DFT results

We ran DFT-r2SCAN on monoclinic SrSn(PO4)2 (space group #15) and found that its linear strain along a (%) per 1% increase in volume is 0.58, its percent change in lattice parameter b per 1% change in volume is 0.08 and its percent change in lattice parameter c per 1% change in volume is 0.50.